Computed values

1. C14H14ClN3O (P-1): r²SCAN+rVV10 convex hull distance ΔE_hull 167 meV/atom, cohesion energy 4.99 eV atom⁻¹, ρ_calc 1.46 g/cc